Computed values

compound & space group & functional & result \\
\hline
Ta5Ga intermetallic & Cmmm & DFT-r2SCAN & B_0 194 GPa \\
V4ZnAl intermetallic & P4/mmm & r²SCAN+SOC & magnetocrystalline anisotropy constant -0.18 MJ/m³; magnetic anisotropy ΔE -0.047 meV per magnetic atom \\